Computed values

Compound & Symmetry & Method & Result \\
\hline
LaCu$_{4}$Zn & P$\bar{6}$m2 & r2SCAN & volume of the unit cell (Z = 1) 96.12 Å³ \\
CaAgGa$_{4}$ & C2/m & PBEsol & volume of the unit cell (24 atoms) 462.1 Å³ \\
Cs$_{2}$TeI$_{4}$ & I4/mmm & HSE06 & volume of the unit cell 778.2 Å³; number of atoms in the cell 14 \\
ZrNbSb & I4/mmm & r2SCAN & volume of the unit cell 254.4 Å³; number of formula units Z 4; volume per atom 21.20 Å³ \\
Nb$_{2}$MoTe$_{4}$ & P$\bar{1}$ & r2SCAN+rVV10 & volume of the unit cell 380.8 Å³; number of formula units Z 2 \\
LaNi$_{2}$P$_{2}$ & I4/mmm & PBEsol & volume of the unit cell (10 atoms) 149.4 Å³ \\
TlCrHfSe4 & P2/m & r2SCAN+rVV10 & volume of the unit cell 189.7 Å³; number of atoms in the cell 7; volume per atom 27.10 Å³ \\
α-stannous sulfide & Pnma & MACE-MPA-0 (machine-learned potential) & volume of the unit cell (Z = 4) 209.2 Å³ \\
Sc$_{2}$ZrCd & P4/mmm & r2SCAN & volume of the unit cell 91.52 Å³; number of atoms in the cell 4 \\
ZrGaAl$_{2}$ & P4/mmm & vdW-DF2 & volume of the unit cell (Z = 1) 73.22 Å³ \\
ScTa$_{4}$C$_{3}$ & R$\bar{3}$m & PBEsol & volume of the unit cell (hexagonal axes, Z = 3) 318.5 Å³ \\
LaNi$_{2}$PC & Cmcm & r2SCAN & volume of the unit cell (20 atoms) 282.7 Å³ \\
MgZnIn & P$\bar{6}$2m & r2SCAN & volume of the unit cell 179.1 Å³; number of formula units Z 3 \\
BaOsFeO$_{6}$ & P312 & r2SCAN & volume of the unit cell (9 atoms) 127.4 Å³ \\
Be3BO4 & P-42m & HSE06 & volume of the unit cell (Z = 2) 127.2 Å³ \\
LaYTl$_{2}$TeS$_{3}$ & Pm & PET-MAD-S 1.6 (machine-learned potential) & volume of the unit cell 243.8 Å³; number of atoms in the cell 8 \\